Ti3Mo3Ge2Si [P-62m]; r2SCAN meta-GGA; resistivity temperature coefficient α at 300 K 0.37 % per K; resistivity ρ at T = 77 K 15 μΩ·cm; 8 nm wire resistivity at 300 K along the best of three axes 66 μΩ·cm; current-weighted electron mean free path at 300 K 1.5 nm; Drude lifetime τD at T = 300 K 4.6 fs; κe (Wiedemann–Franz, 300 K) 6.5 W/mK
Sc4AsTe3 [Cmmm]; PBEsol with spin–orbit coupling; resistivity temperature coefficient α at 300 K 0.36 % per K; resistivity ρ at T = 77 K 6.6 μΩ·cm; 8 nm wire resistivity at 300 K along the best of three axes 54 μΩ·cm; current-weighted electron mean free path at 300 K 5.6 nm; Drude lifetime τD at T = 300 K 12 fs; κe (Wiedemann–Franz, 300 K) 18 W/mK
V2CAs [P63/mmc]; r2SCAN meta-GGA; resistivity temperature coefficient α at 300 K 0.44 % per K; resistivity ρ at T = 77 K 2.0 μΩ·cm; 8 nm wire resistivity at 300 K along the best of three axes 32 μΩ·cm; current-weighted electron mean free path at 300 K 4.4 nm; Drude lifetime τD at T = 300 K 10 fs; κe (Wiedemann–Franz, 300 K) 25 W/mK
alpha-Zr5Si4; r2SCAN meta-GGA; resistivity temperature coefficient α at 300 K 0.38 % per K; resistivity ρ at T = 77 K 10 μΩ·cm; 8 nm wire resistivity at 300 K along the best of three axes 95 μΩ·cm; current-weighted electron mean free path at 300 K 3.6 nm; Drude lifetime τD at T = 300 K 12 fs; κe (Wiedemann–Franz, 300 K) 8.9 W/mK
CaPtIn2 [Cmcm]; r2SCAN meta-GGA; resistivity temperature coefficient α at 300 K 0.35 % per K; resistivity ρ at T = 77 K 2.9 μΩ·cm; 8 nm wire resistivity at 300 K along the best of three axes 24 μΩ·cm; current-weighted electron mean free path at 300 K 11 nm; Drude lifetime τD at T = 300 K 14 fs; κe (Wiedemann–Franz, 300 K) 50 W/mK
YAl2Si2 [P-3m1]; r2SCAN meta-GGA; resistivity temperature coefficient α at 300 K 0.39 % per K; resistivity ρ at T = 77 K 1.9 μΩ·cm; 8 nm wire resistivity at 300 K along the best of three axes 20 μΩ·cm; current-weighted electron mean free path at 300 K 12 nm; Drude lifetime τD at T = 300 K 15 fs; κe (Wiedemann–Franz, 300 K) 49 W/mK
Hf4BN3 [Pm-3m]; PBEsol with spin–orbit coupling; resistivity temperature coefficient α at 300 K 0.44 % per K; resistivity ρ at T = 77 K 2.3 μΩ·cm; 8 nm wire resistivity at 300 K along the best of three axes 30 μΩ·cm; current-weighted electron mean free path at 300 K 7.0 nm; Drude lifetime τD at T = 300 K 8.2 fs; κe (Wiedemann–Franz, 300 K) 38 W/mK
MoPd4 [I4/m]; r2SCAN meta-GGA; resistivity temperature coefficient α at 300 K 0.36 % per K; resistivity ρ at T = 77 K 3.8 μΩ·cm; 8 nm wire resistivity at 300 K along the best of three axes 39 μΩ·cm; current-weighted electron mean free path at 300 K 5.2 nm; Drude lifetime τD at T = 300 K 11 fs; κe (Wiedemann–Franz, 300 K) 29 W/mK
L21 Au2HfIn; r2SCAN meta-GGA; resistivity temperature coefficient α at 300 K 0.34 % per K; resistivity ρ at T = 77 K 4.4 μΩ·cm; 8 nm wire resistivity at 300 K along the best of three axes 32 μΩ·cm; current-weighted electron mean free path at 300 K 7.6 nm; Drude lifetime τD at T = 300 K 7.9 fs; κe (Wiedemann–Franz, 300 K) 39 W/mK
Ti2GaC MAX phase [P63/mmc]; r2SCAN meta-GGA; resistivity temperature coefficient α at 300 K 0.42 % per K; resistivity ρ at T = 77 K 1.6 μΩ·cm; 8 nm wire resistivity at 300 K along the best of three axes 19 μΩ·cm; current-weighted electron mean free path at 300 K 12 nm; Drude lifetime τD at T = 300 K 22 fs; κe (Wiedemann–Franz, 300 K) 50 W/mK
CaNiSi2 [Cmcm]; r2SCAN meta-GGA; resistivity temperature coefficient α at 300 K 0.38 % per K; resistivity ρ at T = 77 K 2.5 μΩ·cm; 8 nm wire resistivity at 300 K along the best of three axes 26 μΩ·cm; current-weighted electron mean free path at 300 K 7.4 nm; Drude lifetime τD at T = 300 K 10 fs; κe (Wiedemann–Franz, 300 K) 39 W/mK
Ti3TaN4 [Pm-3m]; r2SCAN meta-GGA; resistivity temperature coefficient α at 300 K 0.39 % per K; resistivity ρ at T = 77 K 3.0 μΩ·cm; 8 nm wire resistivity at 300 K along the best of three axes 28 μΩ·cm; current-weighted electron mean free path at 300 K 2.3 nm; Drude lifetime τD at T = 300 K 2.8 fs; κe (Wiedemann–Franz, 300 K) 31 W/mK
Sm2InGe2 [P4/mbm]; r2SCAN meta-GGA; resistivity temperature coefficient α at 300 K 0.35 % per K; resistivity ρ at T = 77 K 9.9 μΩ·cm; 8 nm wire resistivity at 300 K along the best of three axes 50 μΩ·cm; current-weighted electron mean free path at 300 K 4.5 nm; Drude lifetime τD at T = 300 K 7.8 fs; κe (Wiedemann–Franz, 300 K) 14 W/mK
CaIrGe3 [I4mm]; PBEsol with spin–orbit coupling; resistivity temperature coefficient α at 300 K 0.35 % per K; resistivity ρ at T = 77 K 5.9 μΩ·cm; 8 nm wire resistivity at 300 K along the best of three axes 37 μΩ·cm; current-weighted electron mean free path at 300 K 6.5 nm; Drude lifetime τD at T = 300 K 9.3 fs; κe (Wiedemann–Franz, 300 K) 22 W/mK
ZrW2 [Fd-3m]; r2SCAN meta-GGA; resistivity temperature coefficient α at 300 K 0.36 % per K; resistivity ρ at T = 77 K 1.6 μΩ·cm; 8 nm wire resistivity at 300 K along the best of three axes 31 μΩ·cm; current-weighted electron mean free path at 300 K 16 nm; Drude lifetime τD at T = 300 K 20 fs; κe (Wiedemann–Franz, 300 K) 64 W/mK
NiCu2Zn [P4/mmm]; r2SCAN meta-GGA; resistivity temperature coefficient α at 300 K 0.36 % per K; resistivity ρ at T = 77 K 0.59 μΩ·cm; 8 nm wire resistivity at 300 K along the best of three axes 16 μΩ·cm; current-weighted electron mean free path at 300 K 30 nm; Drude lifetime τD at T = 300 K 34 fs; κe (Wiedemann–Franz, 300 K) 180 W/mK
LaSn2 [Cmmm]; r2SCAN meta-GGA; resistivity temperature coefficient α at 300 K 0.34 % per K; resistivity ρ at T = 77 K 8.2 μΩ·cm; 8 nm wire resistivity at 300 K along the best of three axes 46 μΩ·cm; current-weighted electron mean free path at 300 K 5.4 nm; Drude lifetime τD at T = 300 K 7.4 fs; κe (Wiedemann–Franz, 300 K) 19 W/mK
zirconium tin carbide MAX phase [P63/mmc]; PBEsol with spin–orbit coupling; resistivity temperature coefficient α at 300 K 0.39 % per K; resistivity ρ at T = 77 K 2.5 μΩ·cm; 8 nm wire resistivity at 300 K along the best of three axes 28 μΩ·cm; current-weighted electron mean free path at 300 K 9.2 nm; Drude lifetime τD at T = 300 K 13 fs; κe (Wiedemann–Franz, 300 K) 41 W/mK
LaPdGa [Pnma]; r2SCAN meta-GGA; resistivity temperature coefficient α at 300 K 0.34 % per K; resistivity ρ at T = 77 K 17 μΩ·cm; 8 nm wire resistivity at 300 K along the best of three axes 90 μΩ·cm; current-weighted electron mean free path at 300 K 4.5 nm; Drude lifetime τD at T = 300 K 8.4 fs; κe (Wiedemann–Franz, 300 K) 9.2 W/mK
La2Pd6Zn [P-3m1]; r2SCAN meta-GGA; resistivity temperature coefficient α at 300 K 0.35 % per K; resistivity ρ at T = 77 K 2.5 μΩ·cm; 8 nm wire resistivity at 300 K along the best of three axes 17 μΩ·cm; current-weighted electron mean free path at 300 K 19 nm; Drude lifetime τD at T = 300 K 26 fs; κe (Wiedemann–Franz, 300 K) 57 W/mK
TiAl3-type Pd3In; r2SCAN meta-GGA; resistivity temperature coefficient α at 300 K 0.35 % per K; resistivity ρ at T = 77 K 0.80 μΩ·cm; 8 nm wire resistivity at 300 K along the best of three axes 17 μΩ·cm; current-weighted electron mean free path at 300 K 26 nm; Drude lifetime τD at T = 300 K 32 fs; κe (Wiedemann–Franz, 300 K) 170 W/mK
WMo3 [Fm-3m]; PBEsol with spin–orbit coupling; resistivity temperature coefficient α at 300 K 0.38 % per K; resistivity ρ at T = 77 K 0.82 μΩ·cm; 8 nm wire resistivity at 300 K along the best of three axes 18 μΩ·cm; current-weighted electron mean free path at 300 K 12 nm; Drude lifetime τD at T = 300 K 12 fs; κe (Wiedemann–Franz, 300 K) 100 W/mK
CsCl-type LuHg; PBEsol with spin–orbit coupling; resistivity temperature coefficient α at 300 K 0.34 % per K; resistivity ρ at T = 77 K 6.3 μΩ·cm; 8 nm wire resistivity at 300 K along the best of three axes 37 μΩ·cm; current-weighted electron mean free path at 300 K 4.9 nm; Drude lifetime τD at T = 300 K 7.3 fs; κe (Wiedemann–Franz, 300 K) 26 W/mK
Zr6AuIn [Pm-3]; PBEsol with spin–orbit coupling; resistivity temperature coefficient α at 300 K 0.36 % per K; resistivity ρ at T = 77 K 6.7 μΩ·cm; 8 nm wire resistivity at 300 K along the best of three axes 60 μΩ·cm; current-weighted electron mean free path at 300 K 5.6 nm; Drude lifetime τD at T = 300 K 11 fs; κe (Wiedemann–Franz, 300 K) 18 W/mK